Simulation summary

crystal, symmetry, case, theory, remark, result, lab value
NiB, Cmcm, -2.4% biaxial strain in the (100) plane, r2SCAN meta-GGA, -, DOS near EF (about ±0.2 eV) 0.278 states/eV per atom; mean Fermi speed 4.625 10⁵ m/s; ħω_p (directional average) 4.943 eV; direction-averaged ρλ 11.26 10⁻¹⁶ Ω m²; strain energy per atom 13.29 meV/atom; mean in-plane stress σ∥ (positive = tensile) -11.77 GPa, -
tetragonal zirconium tantalum carbide (ZrTa2C3), I4/mmm, -, DFT (PBE), -, DOS near EF (about ±0.2 eV) 0.298 states/eV per atom, -
L12 Pd3Ti, -, -, DFT (PBE), doubtful, DOS near EF (about ±0.2 eV) 0.366 states/eV per atom, -
hexagonal intermetallic Ru3Rh, P-6m2, -1.5% biaxial strain parallel to (0001), DFT (PBEsol), -, DOS near EF (about ±0.2 eV) 0.830 states/eV per atom; mean Fermi speed 5.573 10⁵ m/s; strain energy per atom 13.35 meV/atom; mean in-plane stress σ∥ (positive = tensile) -11.17 GPa, -
TaVN2, Imm2, -, r2SCAN meta-GGA, doubtful, DOS near EF (about ±0.2 eV) 0.065 states/eV per atom, -
orthorhombic intermetallic Co4Cu, Immm, "(0 0 1)-oriented surface, 12.2 Å thick film", DFT (PBE), -, DOS near EF (about ±0.2 eV) 1.018 states/eV per atom; spin polarisation in the vicinity of the Fermi level -72.34 %; maximum local spin moment 1.808 μ_B, -
trigonal Ge4PbSi3, P3m1, -, SCAN, -, DOS near EF (about ±0.2 eV) 0.112 states/eV per atom, -
B2 ruthenium aluminide, -, "ε_[110] = +0.8%, uniaxial", PW91, -, DOS near EF (about ±0.2 eV) 0.778 states/eV per atom; mean Fermi speed 5.633 10⁵ m/s, -
NiWMoAl, F-43m, on the lattice of TiWMoAl, DFT-LDA, -, DOS near EF (about ±0.2 eV) 0.874 states/eV per atom; mean Fermi speed 2.978 10⁵ m/s; maximum local spin moment 0.001 μ_B, -
trigonal molybdenum vanadium carbide (MoVC2), P-3m1, -, DFT (PBEsol), -, DOS near EF (about ±0.2 eV) 0.717 states/eV per atom; mean Fermi speed 3.127 10⁵ m/s; ħω_p (directional average) 5.051 eV; in-plane Drude plasma frequency 5.059 eV; Drude plasma frequency for light polarized along c 5.037 eV; direction-averaged ρλ 7.262 10⁻¹⁶ Ω m², -
rhombohedral intermetallic Ti3W3Al2, R32, -, WC, -, DOS near EF (about ±0.2 eV) 1.115 states/eV per atom, -
cubic rhenium trioxide, Pm-3m, "(111) plane strained biaxially by -3%, remaining dimensions unchanged", r2SCAN meta-GGA, doubtful, DOS near EF (about ±0.2 eV) 0.195 states/eV per atom, -
hexagonal vanadium tantalum carbide (VTaC2), P-6m2, -, DFT (PBE), -, DOS near EF (about ±0.2 eV) 0.550 states/eV per atom; mean Fermi speed 4.589 10⁵ m/s, -
hcp Ag, P63/mmc, -, r2SCAN meta-GGA, -, DOS near EF (about ±0.2 eV) 0.265 states/eV per atom; mean Fermi speed 14.28 10⁵ m/s; ħω_p (directional average) 9.278 eV; in-plane Drude plasma frequency 9.308 eV; Drude plasma frequency for light polarized along c 9.218 eV; direction-averaged ρλ 8.452 10⁻¹⁶ Ω m², "Ag (Fm-3m): plasma energy 9.02 eV (Drude fit to optical data), plasma energy 9 eV, plasma energy 8.81 eV"
rock-salt titanium nitride, -, -, r2SCAN meta-GGA, -, DOS near EF (about ±0.2 eV) 0.406 states/eV per atom; mean Fermi speed 7.320 10⁵ m/s; ħω_p (directional average) 7.863 eV; direction-averaged ρλ 6.007 10⁻¹⁶ Ω m², plasma energy 7 eV
CsCl-type AuSc, -, -, r2SCAN meta-GGA, -, DOS near EF (about ±0.2 eV) 0.614 states/eV per atom; mean Fermi speed 6.151 10⁵ m/s, -
C15 Ir2Sr, -, -, r2SCAN meta-GGA, -, DOS near EF (about ±0.2 eV) 0.960 states/eV per atom, -
trigonal C2MoSi, P3m1, "(11-20)-oriented surface, 6.2 Å thick film", DFT (PBE), -, DOS near EF (about ±0.2 eV) 0.369 states/eV per atom, -
L12 Pt3Sn, Pm-3m, -, DFT (PBEsol), -, DOS near EF (about ±0.2 eV) 0.296 states/eV per atom; mean Fermi speed 3.161 10⁵ m/s; ħω_p (directional average) 2.357 eV; direction-averaged ρλ 30.42 10⁻¹⁶ Ω m², -
trigonal zirconium titanium carbide (ZrTi2C3), P-3m1, -, WC, -, DOS near EF (about ±0.2 eV) 0.152 states/eV per atom, -
cubic intermetallic ZnLa, Pm-3m, -, DFT-LDA, -, DOS near EF (about ±0.2 eV) 0.961 states/eV per atom; mean Fermi speed 4.543 10⁵ m/s; ħω_p (directional average) 5.340 eV; direction-averaged ρλ 10.14 10⁻¹⁶ Ω m², -
rock-salt yttrium arsenide, -, -3% biaxial strain parallel to (001), r2SCAN meta-GGA, -, DOS near EF (about ±0.2 eV) 0.086 states/eV per atom; ħω_p (directional average) 2.076 eV; Drude plasma frequency for light polarized along c 1.957 eV; direction-averaged ρλ 78.81 10⁻¹⁶ Ω m²; basal-plane ρλ 74.89 10⁻¹⁶ Ω m²; product of resistivity and electron mean free path along the c direction 88.03 10⁻¹⁶ Ω m², -
blue gold (AuIn2), -, -, PW91, -, DOS near EF (about ±0.2 eV) 0.348 states/eV per atom; mean Fermi speed 11.33 10⁵ m/s, -
SnP, I4mm, -, DFT (PBE), -, DOS near EF (about ±0.2 eV) 0.261 states/eV per atom; mean Fermi speed 13.01 10⁵ m/s; ħω_p (directional average) 7.178 eV; in-plane Drude plasma frequency 8.541 eV; Drude plasma frequency for light polarized along c 2.941 eV; direction-averaged ρλ 12.55 10⁻¹⁶ Ω m², -
rock-salt niobium carbide, -, +1.6% biaxial strain parallel to (111), DFT-LDA, -, DOS near EF (about ±0.2 eV) 0.368 states/eV per atom; mean Fermi speed 7.956 10⁵ m/s; ħω_p (directional average) 7.443 eV; in-plane Drude plasma frequency 7.380 eV; Drude plasma frequency for light polarized along c 7.569 eV; direction-averaged ρλ 7.176 10⁻¹⁶ Ω m², -
LaAlGe, I41md, at 0.5 GPa, r2SCAN meta-GGA, doubtful, DOS near EF (about ±0.2 eV) 0.184 states/eV per atom, -
hexagonal HIV, P6_3/mmc, under 2 GPa pressure, DFT-LDA, -, DOS near EF (about ±0.2 eV) 1.175 states/eV per atom; spin polarisation in the vicinity of the Fermi level 100 %; maximum local spin moment 2.525 μ_B, -
CsCl-type cobalt aluminide, -, -, BLYP, -, DOS near EF (about ±0.2 eV) 0.463 states/eV per atom; ħω_p (directional average) 3.981 eV; direction-averaged ρλ 16.96 10⁻¹⁶ Ω m², -
alpha-PtTi, -, -, TPSS, -, DOS near EF (about ±0.2 eV) 0.993 states/eV per atom; mean Fermi speed 3.421 10⁵ m/s, -
tetragonal diplatinum silicide, I4/mmm, under 3 GPa pressure, RPBE, -, DOS near EF (about ±0.2 eV) 0.254 states/eV per atom; mean Fermi speed 10.40 10⁵ m/s, -
rhombohedral aluminum titanium carbide (AlTiC2), R-3m, -, DFT (PBEsol), -, DOS near EF (about ±0.2 eV) 0.443 states/eV per atom; mean Fermi speed 4.668 10⁵ m/s; VRH shear modulus G 99.68 GPa; Young's modulus (Voigt–Reuss–Hill average) 260.9 GPa; elastic stiffness c11 386.0 GPa; elastic stiffness c12 143.7 GPa, -
monoclinic SeTa3Te5, Cm, same cell size and shape as Ir3Te5Se, DFT (PBE), -, DOS near EF (about ±0.2 eV) 0.606 states/eV per atom, -